r²SCAN+rVV10 gives K3P(10-10) on a GdScO3(110) substrate, fit 2 a work of separation of 0.948 J m⁻², a closest atomic contact across the interface of 2.44 Å and an interfacial dipole energy of -1.40 eV.